First-principles data

When potassium hexafluorouranate(IV) (K2UF6) (P-62m) is calculated with mBEEF (remark: other calculations of this phase find no net moment), the net moment per formula unit is 2.00 μB.